Calculated properties

formula; symmetry; case; method; result
Cr3Si-type Mo3Sn; -; -; G0W0@r2SCAN; "excited-electron lifetime at 2 eV from one-shot GW 7.2 fs; G0W0 electron inelastic mean free path at 2 eV 2.3 nm; G0W0 electron inelastic mean free path at 5 eV 0.88 nm; G0W0 hole lifetime at 2 eV 11.3 fs; G0W0 hole inelastic mean free path at 2 eV 3.0 nm"
Pt2Te3; R-3m; start: r²SCAN; G0W0@r2SCAN; "excited-electron lifetime at 2 eV from one-shot GW 5.3 fs; G0W0 electron inelastic mean free path at 2 eV 1.6 nm; G0W0 hole lifetime at 2 eV 8.1 fs; G0W0 hole inelastic mean free path at 2 eV 2.7 nm; G0W0 electron inelastic mean free path at 5 eV 1.3 nm"